First-principles data

Compound & Space group & Functional & Remark & Β of the conventional cell [°] \\
\hline
Sb4S5Te & C2/m & DFT (r2SCAN) & doubtful & 98.66 \\